With MACE-MPA-0 (machine-learned potential), we obtain for SrCaAg (space group #63) a shear modulus (Hill average) of 10.99 GPa, a Young's modulus (Hill average) of 27.88 GPa, a Poisson's ratio (Hill average) of 0.269, a longitudinal speed of sound in a polycrystal of 3.058 km/s, a transverse speed of sound in a polycrystal of 1.719 km/s and an elastic Debye temperature of 174.0 K.
Calculations on Sr2Li2BiSbTe6 (space group #6) (1 + 1 superlattice) with PET-OMAD-S (machine-learned potential) yield a shear modulus (Hill average) of 15.51 GPa, a Young's modulus (Hill average) of 39.81 GPa, a highest zone-centre vibration of the computed cell of 336.2 cm⁻¹, a Poisson's ratio (Hill average) of 0.283, a longitudinal speed of sound in a polycrystal of 3.012 km/s and a transverse speed of sound in a polycrystal of 1.657 km/s.